Calculated properties

r2SCAN+rVV10 predicts that monoclinic Sn2Rb5I3 in No. 5 has a first-stage gravimetric iodine release capacity of 36.4 %.